DFT results

Bi7Ti4TaO21 [C2] was studied in r2SCAN, where its nearest-neighbour bond length d(Ti–O) equals 1.76 Å, its nearest-neighbour bond length d(Ta–O) equals 1.86 Å and its nearest-neighbour bond length d(Bi–O) equals 2.18 Å.
Within r2SCAN+rVV10, Td-niobium iridium tetratelluride is found to have a nearest-neighbour bond length d(Ir–Te) of 2.65 Å and a nearest-neighbour bond length d(Nb–Te) of 2.65 Å.
Bi2NpMoO8 [Cmmm] was studied in r2SCAN, where its nearest-neighbour bond length d(Mo–O) equals 1.86 Å, its nearest-neighbour bond length d(Np–O) equals 2.22 Å and its nearest-neighbour bond length d(Bi–O) equals 2.25 Å.
Within r2SCAN, Zr5RhCu4 [P4/mmm] is found to have a nearest-neighbour bond length d(Zr–Cu) of 2.81 Å and a nearest-neighbour bond length d(Zr–Rh) of 2.83 Å.
VAuGa [C2/m] was studied in r2SCAN, where its nearest-neighbour bond length d(Au–Ga) equals 2.63 Å, its nearest-neighbour bond length d(V–Ga) equals 2.68 Å and its smallest vanadium–vanadium separation d_min equals 2.71 Å.
K2CrF6 [P63mc] was studied in r2SCAN+U, where its nearest-neighbour bond length d(Cr–F) equals 1.83 Å and its nearest-neighbour bond length d(K–F) equals 2.79 Å.
Lu6Zn23 [Fm-3m] was studied in r2SCAN, where its smallest zinc–zinc separation d_min equals 2.53 Å and its nearest-neighbour bond length d(Lu–Zn) equals 3.02 Å.
Within r2SCAN, Cs2TiTa6O18 [P-3m1] is found to have a nearest-neighbour bond length d(Ta–O) of 1.85 Å, a nearest-neighbour bond length d(Ti–O) of 1.95 Å and a nearest-neighbour bond length d(Cs–O) of 3.31 Å.
Within r2SCAN+rVV10, FrRb2Br3 [P-3m1] is found to have a nearest-neighbour bond length d(Rb–Br) of 3.44 Å and a nearest-neighbour bond length d(Fr–Br) of 3.66 Å.
Within r2SCAN+rVV10, Li2SrPaCl8 [Cmmm] is found to have a nearest-neighbour bond length d(Li–Cl) of 2.38 Å, a nearest-neighbour bond length d(Pa–Cl) of 2.60 Å and a nearest-neighbour bond length d(Sr–Cl) of 2.79 Å.
RbCrP2SeS6 [C2] was studied in r2SCAN+rVV10, where its nearest-neighbour bond length d(P–S) equals 2.01 Å, its nearest-neighbour bond length d(P–Se) equals 2.29 Å, its nearest-neighbour bond length d(Cr–S) equals 2.42 Å and its nearest-neighbour bond length d(Rb–S) equals 3.45 Å.
Sc2ZrZn9 [R-3m] was studied in r2SCAN, where its smallest zinc–zinc separation d_min equals 2.54 Å, its nearest-neighbour bond length d(Sc–Zn) equals 2.94 Å and its nearest-neighbour bond length d(Zr–Zn) equals 3.00 Å.
Within r2SCAN, Mg6MnPt5 [Immm] is found to have a nearest-neighbour bond length d(Mg–Pt) of 2.67 Å and a nearest-neighbour bond length d(Mn–Pt) of 2.85 Å.
Nb3Rh2Ir3 [Pmmm] was studied in r2SCAN, where its nearest-neighbour bond length d(Nb–Ir) equals 2.72 Å and its nearest-neighbour bond length d(Nb–Rh) equals 2.75 Å.
Ca5Bi3O12 [P-62m] was studied in r2SCAN, where its nearest-neighbour bond length d(Bi–O) equals 2.10 Å and its nearest-neighbour bond length d(Ca–O) equals 2.31 Å.
RbCd2GaO4 [I-42m] was studied in r2SCAN, where its nearest-neighbour bond length d(Ga–O) equals 1.85 Å, its nearest-neighbour bond length d(Cd–O) equals 2.23 Å and its nearest-neighbour bond length d(Rb–O) equals 2.72 Å.